Calculated properties

crystal, space group, functional, remark, net magnetic moment per f.u. [Bohr magnetons]
Mn5Si3, #140, r2SCAN, -, 0.00
Sb2TeSe2, #160, r2SCAN, -, 0.00
EuCdGeS4, #40, HSE06+D3, in its own antiferromagnetic order, 0.00
D03 Mn3Si, -, WC, doubtful, 1.16
Hf4SnC3, P63/mmc, r2SCAN+rVV10, -, 0.00
NiAs-type BaO, -, r2SCAN, -, 0.00
cubic Laves phase GdAl2, -, r2SCAN, -, 7.57
LaCoZn3, #221, AM05, -, 0.00